According to DFT (r2SCAN), alpha-lead(IV) oxide (T/K = 300) has an a-axis phonon thermal conductivity κph of 10 W m⁻¹ K⁻¹, a κL along b of 6.7 W m⁻¹ K⁻¹ and a lattice thermal conductivity along [001] of 9.3 W m⁻¹ K⁻¹. At the r2SCAN+rVV10 level, Ca6Se5 (C2/m) (at 600 K) shows a κL of 3.4 W m⁻¹ K⁻¹, a phonon thermal conductivity of the isotopically pure crystal of 3.5 W m⁻¹ K⁻¹, a phonon thermal conductivity for a grain size of 100 nm of 2.5 W m⁻¹ K⁻¹, a phononic thermal diffusivity of 2.3 mm²/s, a constant-volume volumetric heat capacity ρc_v of 1.48 MJ/(m³ K) and a mode-heat-capacity-weighted average anharmonic linewidth as a percentage of frequency of 2.3. At the DFT (r2SCAN) level, CaYCuTeS2 (Cmcm) (at 600 K) shows an a-axis phonon thermal conductivity κph of 1.9 W m⁻¹ K⁻¹, a κL along b of 0.83 W m⁻¹ K⁻¹ and a lattice thermal conductivity along [001] of 1.6 W m⁻¹ K⁻¹. At the r2SCAN+U level, Ca2FeSbO6 (P21/c) (at 300 K) shows an a-axis phonon thermal conductivity κph of 6.1 W m⁻¹ K⁻¹, a κL along b of 5.9 W m⁻¹ K⁻¹ and a lattice thermal conductivity along [001] of 6.3 W m⁻¹ K⁻¹. According to DFT (r2SCAN), BaCuV2O7 (Pnma) (at 300 K) has a κL of 2.7 W m⁻¹ K⁻¹, a phonon thermal conductivity of the isotopically pure crystal of 2.7 W m⁻¹ K⁻¹, a phonon thermal conductivity for a grain size of 100 nm of 2.2 W m⁻¹ K⁻¹, a phononic thermal diffusivity of 1.2 mm²/s, a constant-volume volumetric heat capacity ρc_v of 2.22 MJ/(m³ K) and a mode-heat-capacity-weighted average anharmonic linewidth as a percentage of frequency of 2.6. At the DFT (r2SCAN) level, ThCu2P2 (No. 164) (T/K = 300) shows a κL of 9.0 W m⁻¹ K⁻¹, a phonon thermal conductivity of the isotopically pure crystal of 9.1 W m⁻¹ K⁻¹, a phonon thermal conductivity for a grain size of 100 nm of 6.0 W m⁻¹ K⁻¹, a phononic thermal diffusivity of 4.2 mm²/s, a constant-volume volumetric heat capacity ρc_v of 2.12 MJ/(m³ K) and a mode-heat-capacity-weighted average anharmonic linewidth as a percentage of frequency of 0.86. According to DFT (r2SCAN), SrYCuS3 (No. 62) (T/K = 300) has a κL of 2.4 W m⁻¹ K⁻¹, a phonon thermal conductivity of the isotopically pure crystal of 2.5 W m⁻¹ K⁻¹, a phonon thermal conductivity for a grain size of 100 nm of 1.9 W m⁻¹ K⁻¹, a phononic thermal diffusivity of 1.4 mm²/s, a constant-volume volumetric heat capacity ρc_v of 1.76 MJ/(m³ K) and a mode-heat-capacity-weighted average anharmonic linewidth as a percentage of frequency of 1.9. At the r2SCAN+rVV10 level, ZB indium(III) phosphide (T/K = 300) shows a κL of 72 W m⁻¹ K⁻¹, a phonon thermal conductivity of the isotopically pure crystal of 72 W m⁻¹ K⁻¹, a phonon thermal conductivity for a grain size of 100 nm of 15 W m⁻¹ K⁻¹, a phononic thermal diffusivity of 49 mm²/s, a constant-volume volumetric heat capacity ρc_v of 1.47 MJ/(m³ K) and a mode-heat-capacity-weighted average anharmonic linewidth as a percentage of frequency of 0.28. In the lab, it shows a thermal conductivity of 70 W/(m K) (zincblende, 298 K). According to r2SCAN+rVV10, W3MoTe6Se2 (No. 187) (T/K = 600) has a κL of 11 W m⁻¹ K⁻¹, a phonon thermal conductivity of the isotopically pure crystal of 11 W m⁻¹ K⁻¹, a phonon thermal conductivity for a grain size of 100 nm of 6.1 W m⁻¹ K⁻¹, a phononic thermal diffusivity of 6.4 mm²/s, a constant-volume volumetric heat capacity ρc_v of 1.68 MJ/(m³ K) and a mode-heat-capacity-weighted average anharmonic linewidth as a percentage of frequency of 0.75. At the r2SCAN+rVV10 level, Cs2Sn3Sb2S10 (No. 14) (T/K = 300) shows an a-axis phonon thermal conductivity κph of 0.52 W m⁻¹ K⁻¹, a κL along b of 0.47 W m⁻¹ K⁻¹ and a lattice thermal conductivity along [001] of 0.77 W m⁻¹ K⁻¹. At the DFT (r2SCAN) level, zinc(II) sulfide (No. 156) (T/K = 300) shows an a-axis phonon thermal conductivity κph of 31 W m⁻¹ K⁻¹, a κL along b of 31 W m⁻¹ K⁻¹ and a lattice thermal conductivity along [001] of 27 W m⁻¹ K⁻¹. Experimentally, ZnS (phase not stated) has a thermal conductivity of 27 W/(m K) (polycrystal, CVD, multispectral grade). Experimentally, ZnS (wurtzite, P63mc) has a thermal conductivity of 27 W/(m K) (in the basal plane). At the DFT (r2SCAN) level, SrLaAl3O7 (No. 35) (T/K = 300) shows a κL of 3.2 W m⁻¹ K⁻¹, a phonon thermal conductivity of the isotopically pure crystal of 3.2 W m⁻¹ K⁻¹, a phonon thermal conductivity for a grain size of 100 nm of 2.4 W m⁻¹ K⁻¹, a phononic thermal diffusivity of 1.5 mm²/s, a constant-volume volumetric heat capacity ρc_v of 2.18 MJ/(m³ K) and a mode-heat-capacity-weighted average anharmonic linewidth as a percentage of frequency of 2.3.